Task: estimate the r2SCAN meta-GGA result for Pd2Pt3Sn2 in C2/m.
Answer: unscreened Drude plasma energy 5.48 eV, lowest bare plasma energy over all polarisations 4.66 eV, negative of the ratio of the real to the imaginary part of the permittivity at 633 nm 0.25, α$_s$ (opaque sample) 37 %, luminous transmittance T$_{lum}$ for a 10 nm thin film 25 % and hyperbolic spectral bandwidth Δ(ħω) 0.00 eV

Task: estimate the r2SCAN meta-GGA result for Ba2SrAu in Cmcm.
Answer: mean atomic volume 46.1 A^3/atom

Q: What does r2SCAN meta-GGA give for Rb2U3TcO12 in R-3m?
A: The formation energy per atom is -2.84 eV/atom.

Task: estimate the HSE06 hybrid DFT result for MgBeF$_4$ in I-4, #82.
Answer: theoretical direct band gap 9.00 eV, D$_{calc}$ 1.51 g/cm^3 and energy relative to the most stable decomposition products 62 meV atom⁻¹

Task: estimate the SevenNet-0 (machine-learned potential) result for Ti$_6$AlIn$_2$N$_3$ in C2/m, #12.
Answer: mean atomic volume 14.1 A^3/atom

Q: What does r2SCAN meta-GGA give for Nb$_2$Mg in I4/mmm, #139 (remark: doubtful)?
A: The c-axis lattice parameter is 9.543 Å.

Task: estimate the r2SCAN meta-GGA result for Zr$_4$ON$_3$F$_5$ in P2$_1$/c, #14.
Answer: formation energy relative to the convex hull 0.0 meV atom⁻¹, cohesive energy E$_c$ 6.63 eV/atom and D$_{calc}$ 5.78 g/cm^3

Task: estimate the HSE06 hybrid DFT result for the point defect $\mathrm{Si_{N}}$ in Ca$_4$(CN$_2$)N$_2$ in Pnma, #62 (crystallographic site 4c, frac. coords. [0.45, 0.25, 0.13]) (remark: further charges may be stable).
Answer: (0/1-) defect level above the top of the valence band 0.55 eV and (0/1-) defect level below the bottom of the conduction band 2.24 eV

Task: estimate the r2SCAN meta-GGA result for B32 LiGa.
Answer: theoretical energy gap 0.00 eV

Q: What does r2SCAN meta-GGA give for PbTiTeO$_6$ in P-31c, #163?
A: The electric field gradient V$_{zz}$ at Te is 1.20 ×10²¹ V/m², the asymmetry parameter of the electric field gradient at Te is 0.00, the electric field gradient V$_{zz}$ at O is 9.04 ×10²¹ V/m², the asymmetry parameter of the electric field gradient at O is 0.38, the absolute value of the nuclear quadrupole coupling constant of oxygen is 5.59 MHz and the highest zero-field quadrupole resonance frequency of the O nuclei is 1.63 MHz.

Task: estimate the r2SCAN meta-GGA result for Mo4Rh2CoNi in Pmm2 (1 + 1 superlattice).
Answer: average distance d$_{avg}$ from Co to the 12 nearest atoms 2.676 Å

Q: What does DD-RSH-CAM with spin-orbit coupling give for ZnGeTeO6 in P312?
A: The theoretical bandgap difference (lowest direct − fundamental, DD-RSH-CAM) is 0.09 eV.

Task: estimate the r2SCAN meta-GGA result for Sc$_4$Rh$_7$Ge$_6$ in Im-3m, #229.
Answer: vibrational free energy at 50 K 33 meV atom⁻¹, vibrational free energy at 100 K 30 meV atom⁻¹, vibrational free energy at 200 K 13 meV atom⁻¹, vibrational free energy at 298 K -14 meV atom⁻¹, vibrational free energy at 600 K -140 meV atom⁻¹ and vibrational free energy at 1000 K -367 meV atom⁻¹

Task: estimate the r2SCAN meta-GGA result for ScZr$_2$Ti$_3$N$_6$ in C2/m, #12.
Answer: density of electronic states at ε$_F$ 0.36 per eV per atom

Q: What does HSE06 hybrid DFT give for the point defect $\mathrm{V_{Si}}$ in zircon (ZrSiO$_4$) (remark: v_Si can rearrange into a lower defect)?
A: The metastable (2-/3-) defect level above the top of the valence band is 2.75 eV, the metastable (2-/3-) defect level below the bottom of the conduction band is 3.71 eV, the metastable (3-/4-) defect level above the top of the valence band is 2.77 eV and the metastable (3-/4-) defect level below the bottom of the conduction band is 3.68 eV.

Q: What does DFT-LDA give for CCl3F3Si in C2/m?
A: The direction-averaged hole mass m$_h$ (harmonic mean) is 2.060 mₑ.

Q: What does GW (G0W0@r²SCAN) give for Ca$_3$MoO$_6$ in R-3, #148?
A: The theoretical direct band gap is 4.57 eV, the quasiparticle weight at the valence band maximum is 0.73, the QP renormalization factor Z$_{CBM}$ is 0.78, the theoretical energy gap including spin-orbit interaction is 4.56 eV and the theoretical SOC-corrected minimum direct gap is 4.56 eV.

Q: What does r²SCAN with HSE06 band edges give for the point defect $\mathrm{V_{Pb}}$ in PbUO$_4$ in Pbcm, #57 (remark: further charges may be stable)?
A: The no. of unpaired e⁻ (charge +2) is 2, the no. of unpaired e⁻ (charge 0) is 0.00 and the no. of unpaired e⁻ (charge -2) is 0.00.

Q: What does r²SCAN+U give for NiPtGeO$_6$ in P-31c, #163?
A: The DOS(E$_F$) (with SOC) is 0.32 per eV per atom.

Q: What does r²SCAN+U and HSE06 give for Zr$_{15}$VO$_{32}$ in P1, #1 (remark: signs depend on the cell's orientation)?
A: The piezoelectric stress coefficient e$_{21}$ is -0.09 C/m², the piezoelectric stress coefficient e$_{22}$ is -0.24 C/m², the piezoelectric stress coefficient e$_{23}$ is -0.21 C/m², the piezoelectric stress coefficient e$_{24}$ is -0.10 C/m², the piezoelectric stress coefficient e$_{25}$ is -0.17 C/m² and the piezoelectric stress coefficient e$_{26}$ is 0.01 C/m².

Task: estimate the r2SCAN meta-GGA result for SrCa$_2$IrO$_5$ in Immm, #71.
Answer: bulk elastic modulus 139 GPa

Task: estimate the r²SCAN+U and HSE06 result for orthorhombic Ni$_3$(AsO$_4$)$_2$.
Answer: strongest IR peak position 784 cm^-1, intensity of the strongest infrared line 1221 km/mol, total intensity of the IR-active modes 7325 km/mol and highest longitudinal-optic (LO) polar mode frequency 901 cm^-1

Q: What does r2SCAN meta-GGA give for Hg$_4$As$_2$O$_7$ in Pnma, #62?
A: The theoretical SOC-corrected minimum direct gap is 1.69 eV.

Q: What does r2SCAN meta-GGA give for Sc$_2$Co$_5$SnSi$_2$ in P4/mbm, #127?
A: The orbital-resolved DOS at E$_F$ for Sc 3d (eV⁻¹ per Sc atom) is 0.36, the orbital-resolved DOS at E$_F$ for Co 3d (eV⁻¹ per Co atom) is 0.28, the orbital-resolved DOS at E$_F$ for Sn 5s (eV⁻¹ per Sn atom) is 0.025, the orbital-resolved DOS at E$_F$ for Sn 5p (eV⁻¹ per Sn atom) is 0.10 and the orbital-resolved DOS at E$_F$ for Si 3p (eV⁻¹ per Si atom) is 0.15.

Task: estimate the the study of adsorption in HSE06 (starting from r²SCAN's structures) result for the (100) surface of zircon-type LuVO4 in I41/amd.
Answer: hybrid-DFT (HSE06) adsorption energy for *H -0.28 eV

Q: What does r2SCAN meta-GGA give for Y$_2$Pt$_9$Cu in P4/mmm, #123?
A: The real relative permittivity (n² − k²) at 633 nm is 8.7 and the ε″(633 nm) is 23.

Task: estimate the MS-PBEl result for Sc$_2$SiSe in R-3m, #166 (uniaxially strained by +1.5% along [11-20]).
Answer: density of states within about 0.2 eV of the Fermi energy 0.190 states/eV per atom and mean magnitude of the group velocity on the Fermi surface 5.418 10⁵ m/s

Task: estimate the r²SCAN+rVV10 result for the MgH$_2$(110)/hexagonal MoTe$_2$(0001) interface, coincidence cell 2.
Answer: work of separation 0.271 J m-2, shortest nearest-neighbor distance across the interface 2.97 Å and interface dipole potential step ΔV 0.0176 eV

Task: estimate the HSE06 hybrid DFT result for interstitial Li in zinc-blende GaAs in F-43m.
Answer: (1+/0) defect level below the bottom of the conduction band 0.00 eV

Q: What does WC give for TiCo in Pm-3m, #221 (uniaxially strained by -3.6% along [111]) (remark: doubtful)?
A: The total magnetic moment per atom is 0.34 μ_B/atom.

Task: estimate the r²SCAN+U result for Co$_4$TeO$_8$ in P-1, #2.
Answer: spontaneous magnetization 0.077 T

Task: estimate the r2SCAN meta-GGA result for MnFe$_2$Ir in Amm2, #38.
Answer: formation energy per atom -0.14 eV/atom